Simulation summary

- TiMoAs4 in Cm: r²SCAN energy above the convex hull 0.0 meV per atom, atomization energy per atom 4.14 eV per atom, DOS at E_F 0.06 per eV per atom, unrenormalised electronic heat capacity coefficient 0.78 mJ/(mol K²), ρ 7.11 g/cm3
- Hf2Mo in I4/mmm: r²SCAN energy above the convex hull 87 meV per atom, atomization energy per atom 6.11 eV per atom, DOS at E_F 1.09 per eV per atom, unrenormalised electronic heat capacity coefficient 7.71 mJ/(mol K²), ρ 12.61 g/cm3, DFT+SOC formation energy 0.000 eV per atom
- Ti2BiSe in P21/c: r²SCAN energy above the convex hull 42 meV per atom, atomization energy per atom 4.26 eV per atom, DOS at E_F 0.25 per eV per atom, unrenormalised electronic heat capacity coefficient 2.36 mJ/(mol K²), ρ 7.73 g/cm3, DFT+SOC formation energy -0.704 eV per atom
- CaNiRu in Imma: r²SCAN energy above the convex hull 36 meV per atom, atomization energy per atom 4.38 eV per atom, DOS at E_F 0.79 per eV per atom, unrenormalised electronic heat capacity coefficient 5.58 mJ/(mol K²), ρ 6.69 g/cm3
- Ni5Zn2AlB2 in P4/mbm: r²SCAN energy above the convex hull 72 meV per atom, atomization energy per atom 4.51 eV per atom, DOS at E_F 0.47 per eV per atom, unrenormalised electronic heat capacity coefficient 11.0 mJ/(mol K²), ρ 7.54 g/cm3
- Y2Sc2In2O in I4/mmm: r²SCAN energy above the convex hull 0.0 meV per atom, atomization energy per atom 4.79 eV per atom, DOS at E_F 0.17 per eV per atom, unrenormalised electronic heat capacity coefficient 2.87 mJ/(mol K²), ρ 5.44 g/cm3
- ScAg2Au8 in C2/m: r²SCAN energy above the convex hull 14 meV per atom, atomization energy per atom 3.66 eV per atom, DOS at E_F 0.28 per eV per atom, unrenormalised electronic heat capacity coefficient 7.3 mJ/(mol K²), ρ 15.74 g/cm3, DFT+SOC formation energy -0.290 eV per atom
- Y2Pt9Cu in P4/mmm: r²SCAN energy above the convex hull 32 meV per atom, atomization energy per atom 5.99 eV per atom, DOS at E_F 0.88 per eV per atom, unrenormalised electronic heat capacity coefficient 24.8 mJ/(mol K²), ρ 16.96 g/cm3, DFT+SOC formation energy -0.686 eV per atom
- SrRu2Al2B in P4/mmm: r²SCAN energy above the convex hull 58 meV per atom, atomization energy per atom 5.15 eV per atom, DOS at E_F 0.37 per eV per atom, unrenormalised electronic heat capacity coefficient 5.22 mJ/(mol K²), ρ 5.76 g/cm3
- Ti6PdBi2 in P-62m: r²SCAN energy above the convex hull 82 meV per atom, atomization energy per atom 4.32 eV per atom, DOS at E_F 0.66 per eV per atom, unrenormalised electronic heat capacity coefficient 13.95 mJ/(mol K²), ρ 7.88 g/cm3, DFT+SOC formation energy -0.212 eV per atom
- Sc2Zn3Al3 in Pmmm: r²SCAN energy above the convex hull 27 meV per atom, atomization energy per atom 3.30 eV per atom, DOS at E_F 0.42 per eV per atom, unrenormalised electronic heat capacity coefficient 7.92 mJ/(mol K²), ρ 4.57 g/cm3
- Y2ZrIr3 in P-3m1: r²SCAN energy above the convex hull 65 meV per atom, atomization energy per atom 6.74 eV per atom, DOS at E_F 0.56 per eV per atom, unrenormalised electronic heat capacity coefficient 7.92 mJ/(mol K²), ρ 12.15 g/cm3, DFT+SOC formation energy -0.834 eV per atom